crystal; space group; functional; remark; result
MgCdZn2O4; Amm2; PBE+D4; -; "unit cell volume 221.2 Å³; number of formula units Z 2; volume per atom 13.83 Å³"
BaCu₂S₂; P3̄m1; HSE06; -; cell volume V (Z = 1) 102.5 Å³
Sc₂InBN₄; Cmmm; r2SCAN+rVV10; -; "conventional cell volume 170.9 Å³; number of formula units Z 2"
LiYTeSe; R3m; SevenNet-0+D3(BJ) (machine-learned potential); -; conventional cell volume (hexagonal axes, 12 atoms) 293.6 Å³
IrSnTe₄; P2/m; HSE06+D3(BJ); -; volume of the conventional unit cell (6 atoms) 152.0 Å³
LaYAl₂O₆; I4̄2m; PBE; -; "cell volume V (20 atoms) 216.4 Å³; volume per atom 10.82 Å³"
Ti6MnFe5; Cmmm; r²SCAN; -; "cell volume V 305.0 Å³; number of formula units Z 2; volume per atom 12.71 Å³"
MnP-type WP; Pnma; PET-OMat-S (machine-learned potential); -; volume of the unit cell (Z = 4) 117.3 Å³
K₄ThSe₄; P1̄; SevenNet-0 (machine-learned potential); -; "volume of the unit cell (9 atoms) 340.7 Å³; volume per atom 37.85 Å³"
praseodymium zirconate (Pr₂Zr₂O₇); Fd3̄m; HSE06; -; "conventional cell volume 1238 Å³; number of atoms in the cell 88"
GaCu₂; I4/mmm; r²SCAN; -; "unit cell volume 75.31 Å³; number of formula units Z 2"
CuSbSn; R3̄m; PET-OMat-S (machine-learned potential); doubtful: it relaxed to a cell whose proportions differ from the given one's by over 8%; "conventional cell volume (hexagonal axes) 421.0 Å³; number of formula units Z 6"
Hg₂GeSiSb₄; I4̄; MACE-MPA-0 (machine-learned potential); -; "volume of the unit cell 517.1 Å³; number of formula units Z 2"
FeGaI₆; Cm; rev-vdW-DF2; -; unit cell volume (16 atoms) 673.2 Å³
Pd₂CuAl; Fm3̄m; r²SCAN; -; "unit cell volume 217.6 Å³; number of atoms in the cell 16"
LaPt8PbB2; P6/mmm; r²SCAN; -; "conventional cell volume 199.9 Å³; number of atoms in the cell 12"
La₆BiSe₁₂; R3̄; PBEsol; -; volume of the conventional unit cell (hexagonal axes, 57 atoms) 1719 Å³
cubic rubidium germanium iodide; -; r²SCAN; -; "unit-cell volume 204.7 Å³; number of formula units Z 1; volume per atom 40.95 Å³"
palladium(II) bromide (PdBr₂); C2/m; optB86b-vdW; -; "unit cell volume 161.8 Å³; number of atoms in the cell 6"
TiAgIrAl; F4̄3m; LDA; -; conventional cell volume (Z = 4) 233.8 Å³
Sc5RhIn4; P4/mmm; PBEsol; -; "volume of the unit cell 205.8 Å³; number of atoms in the cell 10; volume per atom 20.58 Å³"
barium aluminum tantalate (Ba₂AlTaO₆); P4/mmm; SevenNet-0 (machine-learned potential); -; volume of the unit cell (Z = 1) 132.3 Å³
ScOBr; Pmmn; r2SCAN+D3(BJ); -; "cell volume V 121.0 Å³; number of atoms in the cell 6"
LaClF₂; Cmcm; r²SCAN; -; "cell volume 298.2 Å³; number of formula units Z 4"
(CO2)(Cl2); R-3m; r2SCAN+D4; -; unit cell volume (hexagonal axes, 15 atoms) 306.3 Å³
VRuSi; F4̄3m; PBE; -; "unit cell volume (12 atoms) 186.4 Å³; volume per atom 15.53 Å³"
NbMoCo6; P4/mmm; MACE-MPA-0 (machine-learned potential); -; "unit cell volume 96.39 Å³; number of formula units Z 1; volume per atom 12.05 Å³"
Zn₃SSeTe; Cm; Stillinger-Weber (force field); -; "unit-cell volume 285.1 Å³; number of formula units Z 2"
ThSi2-type YSi2; I41/amd; HISS; -; unit cell volume (Z = 4) 227.0 Å³
Fr₃KBr₃Cl; Amm2; HSE06; -; "volume of the unit cell (16 atoms) 758.7 Å³; volume per atom 47.42 Å³"
LuAu₂AgGa₂; P3̄m1; r2SCAN+D3(BJ)+SOC; -; cell volume V (6 atoms) 107.6 Å³
Sc₆C₂O₃; C2/m; r²SCAN; -; "unit cell volume 282.9 Å³; number of formula units Z 2"